Simulation summary

Compound, Space group, Functional, Remark, Result
Mg3HgS2Se2, Pmm2, GGA-PBEsol, -, volume of the conventional unit cell 199.5 Å³; number of atoms in the cell 8
Pd3Cu3V2, C222, MACE-MPA-0 (machine-learned potential), not the ground state, volume of the conventional unit cell (Z = 2) 219.7 Å³
Sn2Pb4SeSTe4, C2, optPBE-vdW, -, volume of the conventional unit cell (24 atoms) 792.2 Å³
RuFe, Pm-3m, revPBE, -, volume of the conventional unit cell (Z = 1) 26.72 Å³
HgCd6Te7, R3m, GGA-PBE, -, "volume of the conventional unit cell (hexagonal axes, 42 atoms) 1526 Å³"
Hg2PdK2Cl8, C2/m, SevenNet-l3i5 (machine-learned potential), -, volume of the conventional unit cell 782.1 Å³; number of formula units Z 2
B7N5, C2/m, r2SCAN meta-GGA, -, volume of the conventional unit cell 1417 Å³; number of formula units Z 12
LiRbTeBr4Cl2, C2, r2SCAN meta-GGA, -, volume of the conventional unit cell 619.0 Å³; number of atoms in the cell 18
ZnGeP2, Pna2_1, PBE+D3, -, volume of the conventional unit cell (16 atoms) 326.8 Å³; volume per atom 20.42 Å³
SrHSCl, P6_3mc, GGA-PBEsol, -, volume of the conventional unit cell (8 atoms) 210.2 Å³
CdAl4As4S, R3m, r²SCANh, -, volume of the conventional unit cell (hexagonal axes) 695.1 Å³; number of atoms in the cell 30
Co4WTi5, P4/mmm, r²SCAN+rVV10, -, volume of the conventional unit cell 133.9 Å³; number of atoms in the cell 10
SnZr4Ge, Imma, HSE12s, -, volume of the conventional unit cell 515.9 Å³; number of formula units Z 4
MgNaF3, Pnma, BEEF-vdW, -, volume of the conventional unit cell 240.0 Å³; number of atoms in the cell 20; volume per atom 12.00 Å³
Mg4In8Sb3As, Cm, WC, -, volume of the conventional unit cell 816.1 Å³; number of formula units Z 2; volume per atom 25.50 Å³
Au2AgZn, P4/mmm, PET-MAD-S 1.6 (machine-learned potential), -, volume of the conventional unit cell 66.71 Å³; number of atoms in the cell 4; volume per atom 16.68 Å³